| compound | space group | theory | remark | enthalpy of formation [eV per atom] |
|---|---|---|---|---|
| PdAsSe4 | P2/m | r2SCAN+rVV10 | - | -0.16 |
| Ho(SeO3)F | P21/c | r²SCAN | - | -2.61 |
| Rb3TeO3F3 | R3 | r²SCAN | - | -2.13 |
| Y2ScAuN | P4/mmm | r²SCAN | - | -1.20 |
| AlInGaBSb4 | Pm | PBEsol | - | 0.13 |
| HfSn7B4N4 | Cm | OFR2 | doubtful: it includes the strain energy of another functional's geometry | 0.15 |
| C14H4Cl6N4 | P-1 | PBEsol+D3 | - | -0.02 |
| Zr5Co2Ni | I4/mcm | r²SCAN | - | -0.16 |